First-principles data

Calculations on a-P13Te65Se22 with r2SCAN+rVV10 (remark: a learned potential made the glass) yield a density ρ of 5.173 g/cm3, a Young's modulus of elasticity of 18.953 GPa, an average coordination number of 2.292, a mean bond distance of 2.644 angstrom and a formation energy of 0.108 eV/atom.
With DFT-r2SCAN, we obtain for cubic GaMn3 [Pm-3m, no. 221] a density ρ of 6.83 g/cm3, an energy relative to competing phases of 47 meV atom⁻¹, an E_coh of 3.26 eV/atom and a density of states at the Fermi level of 0.73 per eV per atom. Measurements on GaMn3 (tetragonal, I4/mmm) find a density of 7184 kg/m³ (300 K, from X-ray cell).
With r2SCANh, we obtain for hexagonal CdMoN2 [P63mc, no. 186] a density ρ of 8.34 g/cm3 and an energy relative to competing phases of 166 meV atom⁻¹.
With DFT-PBEsol, we obtain for triclinic ordered Ta1.5Nb0.5SnSe6 [P1, no. 1] a density ρ of 6.832 g/cm3, a mean NN distance of 2.479 angstrom, an a of 5.710 angstrom, a b-axis lattice constant of 7.402 angstrom, a cell length c of 11.00 angstrom and an average first-shell bond length around the Se site of 2.568 angstrom.
Calculations on Nb54O [P4/mmm] (no spin) with DFT-r2SCAN yield a density ρ of 8.52 g/cm3, an E_coh of 6.44 eV/atom and a density of states at the Fermi level of 1.322 per eV per atom.
Calculations on trigonal Bi7Ge8RhTe20 [P3m1, no. 156] with r2SCAN+D4 yield a density ρ of 7.03 g/cm3 and an energy relative to competing phases of 79 meV atom⁻¹.
Calculations on a-(HfO2)0.72(SrO)0.18(MgO)0.1 with r2SCAN+rVV10 (remark: a learned potential made the glass) yield a density ρ of 8.120 g/cm3, a Young's modulus of elasticity of 126.589 GPa, an avg. CN of cations of 6.239, a mean bond distance of 2.198 angstrom and a formation energy of -3.614 eV/atom.
With r2SCANh, we obtain for orthorhombic AsNiSc [Pnma, no. 62] a density ρ of 6.56 g/cm3.
With r2SCAN+rVV10, we obtain for a-Si23As10Te67 (remark: a learned potential made the glass) a density ρ of 4.709 g/cm3, a Young's modulus of elasticity of 17.408 GPa, an average coordination number of 2.597, a mean bond distance of 2.580 angstrom and a formation energy of 0.041 eV/atom.
Calculations on monoclinic ordered Zn0.5Cd0.5AlGaO4 [C2/m, no. 12] with DFT-HSE06 yield a density ρ of 5.687 g/cm3, a mean NN distance of 1.878 angstrom, an a of 10.12 angstrom, a b-axis lattice constant of 5.983 angstrom, a cell length c of 5.827 angstrom and a conventional unit-cell parameter β of 124.3 degrees.
With r2SCAN+rVV10, we obtain for SnWO5 [P-1] a density ρ of 7.48 g/cm3.
With DFT-r2SCAN, we obtain for Rh2ZnMg [P4/mmm] a density ρ of 8.743 g/cm3, a mean NN distance of 2.610 angstrom, an a of 3.045 angstrom, a cell length c of 6.053 angstrom and an avg. NN distance at the Mg site (8 neighbors) of 2.677 angstrom.
With DFT-r2SCAN, we obtain for Ti4NbO5 [C2/m] a density ρ of 5.54 g/cm3, an energy relative to competing phases of 62 meV atom⁻¹, an E_coh of 6.58 eV/atom and a density of states at the Fermi level of 0.41 per eV per atom.
With DFT-PBEsol, we obtain for hexagonal GeReTa [P-62m, no. 189] a density ρ of 16.00 g/cm3, a mean NN distance of 2.592 angstrom, an a of 7.087 angstrom, a cell length c of 3.148 angstrom and an avg. NN distance at the Re site (4 neighbors) of 2.550 angstrom.
With DFT-r2SCAN, we obtain for tetragonal gadolinium oxytelluride [I4/mmm, no. 139] a density ρ of 7.94 g/cm3, an energy relative to competing phases of -146 meV atom⁻¹ and an E_coh of 6.38 eV/atom.
With DFT-r2SCAN, we obtain for monoclinic Ag6ClF5 [C2/m, no. 12] (remark: elastically unstable) a density ρ of 6.98 g/cm3.
Calculations on orthorhombic silicon monosulfide [Pnma, no. 62] (no spin) with r2SCAN+D4 yield a density ρ of 2.63 g/cm3 and a density of states at the Fermi level of 0.029 per eV per atom. As measured, SiS (phase not stated) has a density of 1.853 g/cm³ (288 K).
With DFT-r2SCAN, we obtain for rhombohedral ordered Ga0.25Al0.75As [R3m, no. 160] a density ρ of 4.09 g/cm3, an energy relative to competing phases of 1 meV atom⁻¹ and an E_coh of 3.72 eV/atom.
Calculations on tetragonal CoIrNi2 [P4/mmm, no. 123] with DFT-r2SCAN yield a density ρ of 12.95 g/cm3, a mean NN distance of 2.527 angstrom, a mean Ir–neighbor distance (12 nearest neighbors) of 2.557 angstrom and a mean Ni–neighbor distance (12 nearest neighbors) of 2.557 angstrom.
With DFT-r2SCAN, we obtain for monoclinic Pd7Se2 [P21/c, no. 14] a density ρ of 10.54 g/cm3, an energy relative to competing phases of 17 meV atom⁻¹, an E_coh of 3.92 eV/atom and a density of states at the Fermi level of 0.47 per eV per atom.
Calculations on orthorhombic CuO3Rh [Cmmm, no. 65] with DFT-r2SCAN yield a density ρ of 6.87 g/cm3.
Calculations on hexagonal AlCoO3 [P63/mmc, no. 194] with DFT-r2SCAN yield a density ρ of 4.97 g/cm3 and an E_coh of 5.59 eV/atom.
Calculations on CeIr2 [Fd-3m] with DFT-r2SCAN yield a density ρ of 16 g/cm3.
Calculations on monoclinic B4Ba3Be4O21Si4 [Pc, no. 7] with DFT-r2SCAN yield a density ρ of 4.19 g/cm3, an energy relative to competing phases of 12 meV atom⁻¹ and an E_coh of 6.48 eV/atom.